Task: estimate the DFT (r2SCAN) result for Cd₇Se₅Te₂ (R3m, no. 160).
Answer: lowest optical phonon at the zone centre (negative if imaginary) 17.21 cm⁻¹, mean lattice thermal conductivity at 300 K 4.332 W/(m K), lattice thermal conductivity across the c axis at 300 K 4.406 W/(m K) and mean lattice thermal conductivity at 300 K with a single isotope of each element 4.391 W/(m K)